With r2SCAN meta-GGA, we obtain for Pr5NiPb3 (P6_3/mcm, #193) a bulk modulus −V(∂P/∂V) of 51.8 GPa. Calculations on Ba(110)/Sr-ended orthorhombic perovskite-type SrHfO3(010) with r2SCAN+rVV10 yield an interfacial distance of 2.66 Å. With r2SCAN+rVV10 shifted to the HSE06 gap, we obtain for BaPbCl4 (P4/mmm, #123) a n_∞ of 1.89, a clamped-ion dielectric permittivity ε(∞) of 3.58, a RI at 589 nm of 1.94, a long-wavelength refractive-index anisotropy of 0.005, a birefringence value (Δn) at λ = 589 nm of 0.006 and a V-number of 28. With r2SCAN+rVV10 shifted to the HSE06 gap, we obtain for Fr2LiCmI6 (Fm-3m, #225) an energy at which direct absorption first reaches 10 per micrometre of 5.05 eV, an absorption coefficient at 589 nm from direct transitions of 0.00 per μm and a limiting efficiency of a 0.5-micrometre-thick solar cell based on the direct absorption spectrum of 0.0 %. With r2SCAN meta-GGA, we obtain for Zr4CoRu3 (P4/mmm) a lightness in the CIE L*a*b* color space of 76, an a* (CIELAB colour) of 1, a CIELAB b* of 0.00 and a CIELAB chroma of 1. Calculations on a cubic GaSb(110)/pyrochlore-type La2Zr2O7(110) stack with r2SCAN+rVV10 with HSE06 band edges yield a VBO (GaSb relative to La2Zr2O7) of 3.34 eV and a CBO (GaSb relative to La2Zr2O7) of -1.60 eV. With r2SCAN with HSE06 band edges, we obtain for a vacant sulfur site in AgGaSiS4 (I-4, #82) a 0–0 transition energy for hole capture starting from charge state -1 of 2.21 eV, a Franck–Condon shift for hole capture at charge -1 of 0.36 eV, an average phonon energy for hole capture in charge state -1 of 34 meV, a lower-bound Huang-Rhys factor for capture of a hole by the defect with charge -1 of 10.5, a ΔE_b (classical, nonradiative hole capture, q = -1) of 2.34 eV and an emission maximum assuming radiative hole capture by a center of charge -1 of 1.84 eV. With r2SCAN+rVV10, we obtain for a configurationally random alloy of Ti0.259Hf0.741Se2 (P-3m1, #164) a formation energy of -1.47 eV per atom.